Calculated properties

LiAsF6 (lithium hexafluoroarsenate(V)) [R-3] was studied in r2SCAN, where its second-order elastic constant C15 equals -2.2 GPa.
Va_La in Mo4La3O16F [P-1] (2i Wyckoff site with reduced coordinates (0.11, 0.16, 0.24)) was studied in r2SCAN with HSE06 band edges, where its transition level ε(+/2+) measured from the VBM equals 1.16 eV, its transition level ε(+/2+) measured down from the CBM equals 3.93 eV, its transition level ε(3−/+) measured from the VBM equals 2.02 eV and its transition level ε(3−/+) measured down from the CBM equals 3.07 eV.
Within r2SCAN, Sn2TaTi3C2 [P3m1] is found to have a 400–700 nm absorption cross section per volume of a sphere in water in the small-particle limit of 13 μm²/μm³ and a 700–1350 nm absorption cross section per volume of a sphere in water in the small-particle limit of 6.6 μm²/μm³.
Within r2SCAN, TaV2Mn3 [P4/mmm] is found to have an absorptive part of the interband relative permittivity at 3 eV of 20 and an absorptive part of the interband relative permittivity at 5 eV of 11.
Au8Pd3Mn4 [P4/mmm] was studied in r2SCAN, where its average QTAIM atomic volume of Mn equals 11.5 Å³, its average QTAIM atomic volume of Pd equals 16.4 Å³ and its average QTAIM atomic volume of Au equals 19.9 Å³.
Ga4AuPdSr2 [Amm2] was studied in r2SCAN, where its absorptive part of the interband relative permittivity at 3 eV equals 11 and its absorptive part of the interband relative permittivity at 5 eV equals 4.4.
PbCdSeTe [P4/nmm] (2 GPa) was studied in PBEsol (remark: doubtful), where its reflectance R at λ = 589 nm equals 59.30 %, its index of refraction at 589 nm equals 5.193 and its absorption index k at 589 nm equals 3.562.
beta-MoB2 [R-3m] was studied in r2SCAN+rVV10, where its density of states within about 0.4 eV of the Fermi energy equals 0.283 states/eV per atom.
Within r2SCAN, AuLiF2 [R-3m] is found to have an atomic volume of 11.9 Å3/atom.
Within r2SCAN, Cr2Zr [Cmcm] (remark: without LO-TO splitting) is found to have a top zone-centre optical mode of 311 cm^-1.
TiNH [F-43m] (lattice parameters set to ZrNH values) was studied in revPBE0, where its computed direct band gap equals 2.098 eV.
MnP3O9 [P212121] was studied in r2SCAN+U, where its ⟨q_Bader⟩(Mn) equals 2.01 e, its ⟨q_Bader⟩(P) equals 3.89 e and its ⟨q_Bader⟩(O) equals -1.52 e.